First-principles data

CsYbCoO<sub>3</sub> in Cmcm by r2SCAN+U shifted to the HSE06 gap => n<sub>∞</sub> 1.80, electronic part of the relative permittivity (ε<sub>el</sub>) 3.26, n(589 nm) 1.84, long-wavelength birefringence 0.110, birefringence (λ = 589 nm) 0.128, V<sub>d</sub> 31
Ba<sub>2</sub>SeO<sub>5</sub> in I4mm by r2SCAN shifted to the HSE06 gap => n<sub>∞</sub> 1.80, electronic part of the relative permittivity (ε<sub>el</sub>) 3.23, n(589 nm) 1.82, long-wavelength birefringence 0.061, birefringence (λ = 589 nm) 0.068, V<sub>d</sub> 44
C18H10Ca2CuO14 in P-1 by r2SCAN+rVV10 shifted to the HSE06 gap => n<sub>∞</sub> 1.77, electronic part of the relative permittivity (ε<sub>el</sub>) 3.12, n(589 nm) 1.81, long-wavelength birefringence 0.302, birefringence (λ = 589 nm) 0.332, V<sub>d</sub> 26
LaZnAl<sub>11</sub>O<sub>19</sub> in P6<sub>3</sub>mc by r2SCAN shifted to the HSE06 gap => n<sub>∞</sub> 1.73, electronic part of the relative permittivity (ε<sub>el</sub>) 3.00, n(589 nm) 1.74, long-wavelength birefringence 0.004, birefringence (λ = 589 nm) 0.005, V<sub>d</sub> 80
CsRhH4 in C2/c by r2SCAN shifted to the HSE06 gap => n<sub>∞</sub> 2.02, electronic part of the relative permittivity (ε<sub>el</sub>) 4.07, n(589 nm) 2.30, long-wavelength birefringence 0.545, birefringence (λ = 589 nm) 1.102, direct-transition absorption onset at α = 1 × 10⁴ cm⁻¹ 2.33 eV
K2ErIO6 in R-3m by r2SCAN shifted to the HSE06 gap => n<sub>∞</sub> 1.74, electronic part of the relative permittivity (ε<sub>el</sub>) 3.04, n(589 nm) 1.77, long-wavelength birefringence 0.034, birefringence (λ = 589 nm) 0.037, V<sub>d</sub> 46
K<sub>2</sub>BiMoO<sub>4</sub>(PO<sub>4</sub>) in Ibca by r2SCAN shifted to the HSE06 gap + spin-orbit coupling => n<sub>∞</sub> 1.84, electronic part of the relative permittivity (ε<sub>el</sub>) 3.38, n(589 nm) 1.88, long-wavelength birefringence 0.032, birefringence (λ = 589 nm) 0.031, V<sub>d</sub> 27
C<sub>14</sub>H<sub>18</sub>N<sub>2</sub>O<sub>5</sub> in P-1 by r2SCAN+rVV10 shifted to the HSE06 gap => n<sub>∞</sub> 1.73, electronic part of the relative permittivity (ε<sub>el</sub>) 3.00, n(589 nm) 1.77, long-wavelength birefringence 0.197, birefringence (λ = 589 nm) 0.230, V<sub>d</sub> 22
RbTlO in C2/m by r2SCAN+rVV10 shifted to the HSE06 gap => n<sub>∞</sub> 2.18, electronic part of the relative permittivity (ε<sub>el</sub>) 4.74, n(589 nm) 2.35, long-wavelength birefringence 0.065, birefringence (λ = 589 nm) 0.054, direct-transition absorption onset at α = 1 × 10⁴ cm⁻¹ 2.61 eV
RbSrAsS<sub>4</sub> in P2<sub>1</sub>/m by r2SCAN+rVV10 shifted to the HSE06 gap => n<sub>∞</sub> 2.07, electronic part of the relative permittivity (ε<sub>el</sub>) 4.28, n(589 nm) 2.15, long-wavelength birefringence 0.055, birefringence (λ = 589 nm) 0.068, V<sub>d</sub> 18
Ba<sub>3</sub>GeS<sub>5</sub> in Pnma by r2SCAN+rVV10 shifted to the HSE06 gap => n<sub>∞</sub> 2.23, electronic part of the relative permittivity (ε<sub>el</sub>) 4.99, n(589 nm) 2.33, long-wavelength birefringence 0.036, birefringence (λ = 589 nm) 0.048, V<sub>d</sub> 17
Sr<sub>2</sub>YF<sub>8</sub> in P-1 by r2SCAN shifted to the HSE06 gap => n<sub>∞</sub> 1.61, electronic part of the relative permittivity (ε<sub>el</sub>) 2.59, n(589 nm) 1.70, long-wavelength birefringence 0.256, birefringence (λ = 589 nm) 0.397, direct-transition absorption onset at α = 1 × 10⁴ cm⁻¹ 2.44 eV
LaUCl<sub>6</sub> in P-6 by r2SCAN+U shifted to the HSE06 gap => n<sub>∞</sub> 1.89, electronic part of the relative permittivity (ε<sub>el</sub>) 3.58, n(589 nm) 1.93, long-wavelength birefringence 0.046, birefringence (λ = 589 nm) 0.051, V<sub>d</sub> 30
C9H13ClN2O2 in P-1 by r2SCAN+rVV10 shifted to the HSE06 gap => n<sub>∞</sub> 1.82, electronic part of the relative permittivity (ε<sub>el</sub>) 3.33, n(589 nm) 1.94, long-wavelength birefringence 0.379, birefringence (λ = 589 nm) 0.413, direct-transition absorption onset at α = 1 × 10⁴ cm⁻¹ 2.75 eV
GdI<sub>3</sub>·9H<sub>2</sub>O in Pmmn by r2SCAN+rVV10 shifted to the HSE06 gap => n<sub>∞</sub> 1.64, electronic part of the relative permittivity (ε<sub>el</sub>) 2.70, n(589 nm) 1.67, long-wavelength birefringence 0.034, birefringence (λ = 589 nm) 0.036, V<sub>d</sub> 41
AgCuSbO<sub>4</sub> in Imma by r2SCAN shifted to the HSE06 gap => n<sub>∞</sub> 2.17, electronic part of the relative permittivity (ε<sub>el</sub>) 4.70, n(589 nm) 2.46, long-wavelength birefringence 0.139, birefringence (λ = 589 nm) 0.346, direct-transition absorption onset at α = 1 × 10⁴ cm⁻¹ 2.04 eV
PuNbO<sub>6</sub> in R-3 by r2SCAN shifted to the HSE06 gap => n<sub>∞</sub> 2.68, electronic part of the relative permittivity (ε<sub>el</sub>) 7.16, n(589 nm) 3.07, long-wavelength birefringence 0.040, birefringence (λ = 589 nm) 0.050, direct-transition absorption onset at α = 1 × 10⁴ cm⁻¹ 2.44 eV
Cs<sub>2</sub>AgErCl<sub>6</sub> in Fm-3m by r2SCAN+rVV10 shifted to the HSE06 gap (remark: 4f levels left out) => n<sub>∞</sub> 1.75, electronic part of the relative permittivity (ε<sub>el</sub>) 3.05, n(589 nm) 1.77, V<sub>d</sub> 43, direct-transition absorption onset at α = 1 × 10⁴ cm⁻¹ 5.87 eV, computed E<sub>onset</sub> − E<sub>g</sub> 0.55 eV
Bi2S3 in R-3m by r2SCAN shifted to the HSE06 gap + spin-orbit coupling => n<sub>∞</sub> 3.86, electronic part of the relative permittivity (ε<sub>el</sub>) 14.9, n(589 nm) 4.85, long-wavelength birefringence 0.338, birefringence (λ = 589 nm) 0.786, direct-transition absorption onset at α = 1 × 10⁴ cm⁻¹ 0.81 eV [measured: Bi2S3 (orthorhombic, Pnma): electronic permittivity = 10.9]
CuAs2O4 in P42/mbc by r2SCAN shifted to the HSE06 gap => n<sub>∞</sub> 1.89, electronic part of the relative permittivity (ε<sub>el</sub>) 3.56, n(589 nm) 1.93, long-wavelength birefringence 0.111, birefringence (λ = 589 nm) 0.115, V<sub>d</sub> 28 [measured: refractive index = 1.9 (trippkeite, at 589 nm, in the basal plane)]
Li<sub>3</sub>ZrV<sub>2</sub>S<sub>6</sub> in C2/m by r2SCAN shifted to the HSE06 gap => n<sub>∞</sub> 2.92, electronic part of the relative permittivity (ε<sub>el</sub>) 8.54, n(589 nm) 2.94, long-wavelength birefringence 0.845, birefringence (λ = 589 nm) 0.724, direct-transition absorption onset at α = 1 × 10⁴ cm⁻¹ 1.14 eV
β-PrZnPO in R-3m by r2SCAN shifted to the HSE06 gap => n<sub>∞</sub> 2.77, electronic part of the relative permittivity (ε<sub>el</sub>) 7.70, n(589 nm) 3.03, long-wavelength birefringence 0.022, birefringence (λ = 589 nm) 0.061, direct-transition absorption onset at α = 1 × 10⁴ cm⁻¹ 2.69 eV
Cr<sub>2</sub>OSe in P2<sub>1</sub>/m by r2SCAN shifted to the HSE06 gap => n<sub>∞</sub> 3.07, electronic part of the relative permittivity (ε<sub>el</sub>) 9.43, n(589 nm) 3.99, long-wavelength birefringence 0.187, birefringence (λ = 589 nm) 0.776, direct-transition absorption onset at α = 1 × 10⁴ cm⁻¹ 2.03 eV
RbK₂Tl₃I₆ in C2/m by r2SCAN shifted to the HSE06 gap + spin-orbit coupling => n<sub>∞</sub> 2.03, electronic part of the relative permittivity (ε<sub>el</sub>) 4.13, n(589 nm) 2.14, long-wavelength birefringence 0.010, birefringence (λ = 589 nm) 0.017, V<sub>d</sub> 13